First-principles data

When triclinic TcRb6F12 (P-1) is calculated with r²SCAN, the distance to the convex hull is 102 meV per atom, the cohesive energy per atom is 3.68 eV per atom, the D(EF) is 0.79 per eV per atom, the bare electronic specific heat coefficient γ is 35.3 mJ/(mol K²) and the density is 3.01 g cm⁻³.

We ran r²SCAN on orthorhombic Rh2NiTa2 (Cmc21) and found that its distance to the convex hull is 66 meV per atom, its cohesive energy per atom is 6.72 eV per atom, its D(EF) is 0.44 per eV per atom, its bare electronic specific heat coefficient γ is 5.20 mJ/(mol K²), its density is 13.88 g cm⁻³ and its energy of formation including the spin-orbit interaction is -0.438 eV per atom.

We ran r²SCAN on tetragonal CuCs3F7 (P4/mbm) and found that its distance to the convex hull is 2 meV per atom, its cohesive energy per atom is 3.45 eV per atom, its D(EF) is 0.53 per eV per atom, its bare electronic specific heat coefficient γ is 13.8 mJ/(mol K²) and its density is 4.63 g cm⁻³.

We ran r²SCAN on triclinic CsCl2N2O6 (P-1) and found that its distance to the convex hull is 51 meV per atom, its cohesive energy per atom is 3.23 eV per atom, its D(EF) is 0.50 per eV per atom, its bare electronic specific heat coefficient γ is 12.9 mJ/(mol K²) and its density is 2.56 g cm⁻³.

When tetragonal BiGa2Ag2 (P4/mbm) is calculated with r²SCAN, the distance to the convex hull is 187 meV per atom, the cohesive energy per atom is 2.57 eV per atom, the D(EF) is 0.36 per eV per atom, the bare electronic specific heat coefficient γ is 4.25 mJ/(mol K²), the density is 9.10 g cm⁻³ and the energy of formation including the spin-orbit interaction is 0.182 eV per atom.

We ran r²SCAN on Ta4MnCo (I422) and found that its distance to the convex hull is 81 meV per atom, its cohesive energy per atom is 6.68 eV per atom, its D(EF) is 0.89 per eV per atom, its bare electronic specific heat coefficient γ is 12.60 mJ/(mol K²), its density is 14.67 g cm⁻³ and its energy of formation including the spin-orbit interaction is -0.067 eV per atom.

We ran r²SCAN on orthorhombic Ni4Sc3Ge2Si2 (Immm) and found that its distance to the convex hull is 75 meV per atom, its cohesive energy per atom is 5.12 eV per atom, its D(EF) is 0.54 per eV per atom, its bare electronic specific heat coefficient γ is 13.9 mJ/(mol K²) and its density is 5.91 g cm⁻³.

We ran r²SCAN on CaPt3O4 (Pm-3n) and found that its distance to the convex hull is 27 meV per atom, its cohesive energy per atom is 5.05 eV per atom, its D(EF) is 0.13 per eV per atom, its bare electronic specific heat coefficient γ is 2.40 mJ/(mol K²), its density is 11.71 g cm⁻³ and its energy of formation including the spin-orbit interaction is -1.230 eV per atom.

We ran r²SCAN on TaW (Cmmm) and found that its distance to the convex hull is 46 meV per atom, its cohesive energy per atom is 8.02 eV per atom, its D(EF) is 0.76 per eV per atom, its bare electronic specific heat coefficient γ is 3.58 mJ/(mol K²), its density is 18.05 g cm⁻³ and its energy of formation including the spin-orbit interaction is -0.059 eV per atom.

We ran r²SCAN on tetragonal Al2GaZn9 (P4/mmm) and found that its distance to the convex hull is 48 meV per atom, its cohesive energy per atom is 1.89 eV per atom, its D(EF) is 0.29 per eV per atom, its bare electronic specific heat coefficient γ is 8.3 mJ/(mol K²) and its density is 6.60 g cm⁻³.

We ran r²SCAN on orthorhombic Zr2CrCaN4 (Cmcm) and found that its distance to the convex hull is 139 meV per atom, its cohesive energy per atom is 5.97 eV per atom, its D(EF) is 0.29 per eV per atom, its bare electronic specific heat coefficient γ is 5.44 mJ/(mol K²) and its density is 5.43 g cm⁻³.

When orthorhombic Pt3IrLa4 (Pmm2) is calculated with r²SCAN, the distance to the convex hull is 7 meV per atom, the cohesive energy per atom is 6.14 eV per atom, the D(EF) is 0.66 per eV per atom, the bare electronic specific heat coefficient γ is 12.40 mJ/(mol K²), the density is 11.1 g cm⁻³ and the energy of formation including the spin-orbit interaction is -1.112 eV per atom.